Computed values

formula & symmetry & method & result \\
\hline
La$_2$CuGaSe$_5$ & No. 36 & r2SCAN+rVV10 & second-order elastic constant C$_{11}$ 127 GPa; second-order elastic constant C$_{12}$ 34.8 GPa; second-order elastic constant C$_{13}$ 38.7 GPa; second-order elastic constant C$_{22}$ 81.2 GPa; second-order elastic constant C$_{23}$ 34.9 GPa; second-order elastic constant C$_{33}$ 88.0 GPa \\
Pd$_5$Pt$_4$Zn$_4$ & No. 87 & r2SCAN & second-order elastic constant C$_{11}$ 226 GPa; second-order elastic constant C$_{12}$ 167 GPa; second-order elastic constant C$_{13}$ 171 GPa; second-order elastic constant C$_{33}$ 232 GPa; second-order elastic constant C$_{44}$ 79.9 GPa; second-order elastic constant C$_{66}$ 66.3 GPa \\
Ni3Rh4Ir & C2/m & r2SCAN + spin-orbit coupling & total spin magnetisation (μ₀M_spin) 0.55 T \\
SrAu$_4$In$_4$ & No. 137 & r2SCAN & DOS at E$_F$ 0.38 per eV per atom \\